First-principles data

compound & symmetry & functional & result \\
\hline
SiO2 & Cmcm & non-SCC DFTB (tight binding) & cell volume 608.6 Å³; number of atoms in the cell 36 \\
VTa$_{2}$Si$_{2}$Ge & Cmmm, #65 & N12 & cell volume (Z = 2) 178.7 Å³; volume per atom 14.89 Å³ \\
ZnCdSe$_{2}$ & P$\bar{4}$m2, #115 & LDA & cell volume 98.95 Å³; number of atoms in the cell 4; volume per atom 24.74 Å³ \\
kesterite ZnCu$_{2}$GeTe$_{4}$ & - & r²SCAN & cell volume 434.9 Å³; number of atoms in the cell 16 \\
SnPb$_{4}$Te$_{5}$ & I4/mmm, #139 & r²SCAN & cell volume (20 atoms) 688.0 Å³ \\
Ba2Sb2S5 & P21/c & r²SCAN & cell volume (Z = 2) 520.9 Å³; volume per atom 28.94 Å³ \\
Mo$_{2}$W$_{3}$Se$_{6}$Cl$_{6}$ & P31m, #157 & r2SCAN+rVV10 & cell volume (Z = 1) 366.4 Å³ \\
Sn$_{2}$Si$_{5}$C$_{2}$Ge$_{5}$ & R3m, #160 & PET-MAD-S 1.6 (machine-learned potential) & cell volume (hexagonal axes) 832.3 Å³; number of atoms in the cell 42 \\
BiTmBa$_{2}$O$_{6}$ & R$\bar{3}$, #148 & r²SCAN & cell volume (hexagonal axes, 30 atoms) 466.2 Å³; volume per atom 15.54 Å³ \\
AlMnLi$_{2}$O$_{4}$ & Pmn2$_{1}$, #31 & PET-OMat-S (machine-learned potential) & cell volume 172.2 Å³; number of formula units Z 2 \\
Al$_{3}$Ga$_{3}$As$_{2}$Sb$_{4}$ & P3m1, #156 & optPBE-vdW & cell volume (12 atoms) 340.9 Å³ \\
RePtSe$_{4}$ & P2/m, #10 & rev-vdW-DF2 & cell volume (Z = 1) 124.2 Å³; volume per atom 20.69 Å³ \\